Computed values

Q: What does HSE06 give for orthorhombic tridymite (SiO2) (C2221) (at 1.5 GPa)?
A: The maximum distance from O to its first-shell neighbors is 1.611 Å and the relative volume change is -6.918 %.